Computed values

SiP2O7 in P63/m, -2% biaxial strain in the (0001) plane / revTPSS / electron effective mass m*: 0.52 mₑ
monoclinic Sc3Pd2Au2 in C2/m, no. 12 / r2SCAN / reflectance at 450 nm: 41 % / reflectance at 550 nm: 41 % / reflectance at 633 nm: 47 % / reflectance at 650 nm: 48 %